Simulation summary

cubic Zr<sub>3</sub>Cu<sub>3</sub>C in Fd-3m, No. 227 by PBEsol+DMFT at 600 K with a fixed double counting -> magnetic ions' share of the states at the poorer edge of the gap by DMFT, taken as 0 if there is no gap or a wide band sets it 0.00 %, electronic heat capacity coefficient by DMFT 9.66 mJ/(mol K²)
orthorhombic TaMoIr<sub>2</sub> in Cmmm, No. 65 by PET-OMAD-S (machine-learned potential) -> lowest optical phonon at the zone centre (negative if imaginary) 103.4 cm⁻¹, mean linear thermal expansion coefficient at 300 K 6.880 10⁻⁶/K, mean Grüneisen parameter at 300 K 2.370, heat capacity at constant pressure at 300 K 97.08 J/(mol K), entropy at 298.15 K 143.04 J/(mol K)
monoclinic La<sub>2</sub>RhAg<sub>2</sub> in C2/m, No. 12 by DFT-r2SCAN -> energy above hull 61 meV/atom, cohesive energy 4.25 eV/atom, states at Fermi level 0.57 per eV per atom, unenhanced Sommerfeld coefficient 6.70 mJ/(mol K²), density 7.98 g/cm³
tetragonal LiBaAl<sub>3</sub>N<sub>4</sub> in P4<sub>2</sub>/m, No. 84 by a learned potential, harmonic, at constant volume, without any electrons' part, on a structure that the potential relaxed and DFT didn't -> harmonic heat capacity at 298 K by a learned potential 154.8 J/(mol K)
orthorhombic Co<sub>4</sub>Ni in Immm, No. 71, +1.2% (100) biaxial strain by PBEsol+DMFT -> electronic heat capacity coefficient γ 85.75 mJ/(mol K²)
Ru2IrO6 in P-3m1, (0001) surface, 8.2 Å film by PBEsol+DMFT -> electronic heat capacity coefficient γ 8.433 mJ/(mol K²)
CaNiOs2O8 in Cmmm by r2SCAN+U -> energy above hull 58 meV/atom, states at Fermi level 0.27 per eV per atom, unenhanced Sommerfeld coefficient 7.7 mJ/(mol K²), density 7.24 g/cm³, formation energy with spin-orbit coupling -1.568 eV/atom
cubic NbAgCu<sub>4</sub> in F-43m, No. 216 by PBEsol+DMFT -> electronic heat capacity coefficient γ 6.258 mJ/(mol K²)
orthorhombic V<sub>2</sub>As in Cmce, No. 64 by DFT-r2SCAN -> energy above hull 0.0 meV/atom, cohesive energy 4.65 eV/atom, states at Fermi level 0.46 per eV per atom, unenhanced Sommerfeld coefficient 3.24 mJ/(mol K²), density 6.70 g/cm³ [experiment: V2As (phase not stated): density = 6.39 g/cm³]
tetragonal Ba<sub>2</sub>In<sub>2</sub>Sn<sub>5</sub> in P4/mmm, No. 123 by DFT-r2SCAN -> energy above hull 114 meV/atom, cohesive energy 3.17 eV/atom, states at Fermi level 0.50 per eV per atom, unenhanced Sommerfeld coefficient 10.62 mJ/(mol K²), density 6.51 g/cm³, formation energy with spin-orbit coupling -0.378 eV/atom
amorphous CoFeNbP (atomic ratio Co:Fe:Nb:P = 37:30:11:22) by DFT-r2SCAN (remark: a learned potential made the glass) -> vibrational entropy at 300 K 3.45 k_B per atom, zero-point energy 39.9 meV/atom
tetragonal Ni<sub>2</sub>B in I4/mcm, No. 140 by r2SCAN, harmonic -> ratio of the lowest phonon gap's upper edge to its lower (1 if there is no gap) by r2SCAN 1.11, zero-point energy by r2SCAN 56.9 meV per atom, vibrational entropy at 298 K by r2SCAN 61.5 J/(mol K) [experiment: standard entropy = 66.3 J/(mol K) (tetragonal, 298 K)]